Calculated properties

Calculations on L21 AlVCo2 with DFT (PBE) yield a volumetric mass density of 6.83 g cm⁻³, a formation energy with respect to competing phases of -34 meV atom⁻¹, a cohesion energy of 5.14 eV/atom and a density of states at the Fermi energy of 0.45 per eV per atom. With DFT (r2SCAN), we obtain for HfNaI5 (Fddd) a volumetric mass density of 4.65 g cm⁻³, a formation energy with respect to competing phases of 10 meV atom⁻¹ and a cohesion energy of 3.13 eV/atom. Calculations on CoBaN (Cmcm) with DFT (r2SCAN) yield a volumetric mass density of 5.42 g cm⁻³ and a cohesion energy of 4.38 eV/atom. With DFT (r2SCAN), we obtain for La2Pb2O7 (Cmc2_1) a volumetric mass density of 7.94 g cm⁻³, a formation energy with respect to competing phases of 135 meV atom⁻¹ and a cohesion energy of 5.23 eV/atom. With DFT (r2SCAN), we obtain for TlNd (Pm-3m) a volumetric mass density of 9.86 g cm⁻³, a formation energy with respect to competing phases of -17 meV atom⁻¹ and a density of states at the Fermi energy of 0.61 per eV per atom. With DFT (r2SCAN), we obtain for V2HgTeO8 (P-4) a volumetric mass density of 4.21 g cm⁻³, a formation energy with respect to competing phases of 62 meV atom⁻¹ and a cohesion energy of 4.64 eV/atom. Calculations on LiCuF4 (P21/c) with DFT (r2SCAN) yield a volumetric mass density of 3.96 g cm⁻³, a formation energy with respect to competing phases of -16 meV atom⁻¹ and a cohesion energy of 3.69 eV/atom. Calculations on ordered BiI0.5Br0.5 (C2/m) with r²SCAN+rVV10 yield a volumetric mass density of 6.84 g cm⁻³, a formation energy with respect to competing phases of 16 meV atom⁻¹ and a cohesion energy of 2.43 eV/atom.